At the HISS level, a (100)-oriented surface of chromium monoboride (space group Cmcm, No. 63) (film 4.3 angstroms in thickness) (remark: doubtful: it includes the strain energy of another functional's geometry) shows a surface energy of 4.73 J m⁻².
According to HSE06, a native K interstitial (K_{i}) in DyKS2 (space group R-3m, No. 166) (remark: 4f levels left out) has an ε(+1/0) − Ev of 3.15 eV and an Ec − ε(+1/0) of 0.06 eV.